{"formula": "TiPd₃Si₅", "sg": "Imm2", "xc": "r2SCAN", "volume of the unit cell [Å³]": 291.8, "number of formula units Z": 2, "volume per atom [Å³]": 16.21}
{"formula": "Ti2Co3Cu2", "sg": "R3m", "xc": "SevenNet-l3i5 (machine-learned potential)", "unit-cell volume (hexagonal axes, Z = 3) [Å³]": 264.8}